First-principles data

crystal, space group, method, remark, result
RuIrO4, "Cmmm, #65", r2SCAN meta-GGA, -, volume of the conventional unit cell (12 atoms) 127.1 Å³
Sr2GaSiN, "P21/m, #11", r2SCAN meta-GGA, -, volume of the conventional unit cell (10 atoms) 231.6 Å³
C2Si3, "Cm, #8", MACE-MPA-0 (machine-learned potential), -, volume of the conventional unit cell 241.2 Å³; number of formula units Z 4
SrAl2TiO6, "I-42m, #121", rigid-ion Morse (force field), doubtful: it relaxed to a cell whose proportions differ from the given one's by over 8%, volume of the conventional unit cell 211.0 Å³; number of formula units Z 2
SrCaPd2Al4Si2, "C2, #5", r2SCAN meta-GGA, -, volume of the conventional unit cell 381.4 Å³; number of formula units Z 2
MgPtAl, "Pnma, #62", r2SCAN meta-GGA, -, volume of the conventional unit cell 201.5 Å³; number of atoms in the cell 12; volume per atom 16.79 Å³
ThReB4, Cmmm, DFT (PBEsol), -, volume of the conventional unit cell 262.0 Å³; number of atoms in the cell 24
InAlO3, "Pm-3m, #221", r2SCAN meta-GGA, -, volume of the conventional unit cell 49.30 Å³; number of formula units Z 1
MgPbTi2O6, "Pmm2, #25", r2SCAN meta-GGA, -, volume of the conventional unit cell 128.8 Å³; number of atoms in the cell 10; volume per atom 12.88 Å³
Hf3Bi2N2, R-3m, r2SCAN+D4, -, "volume of the conventional unit cell (hexagonal axes, Z = 3) 383.9 Å³"
Hf3TaPd2Sb6, Fmm2, r2SCAN+SOC, -, volume of the conventional unit cell (Z = 4) 1040 Å³
Fe2GaO4, "Imma, #74", MACE-MPA-0 (machine-learned potential), -, volume of the conventional unit cell (28 atoms) 317.6 Å³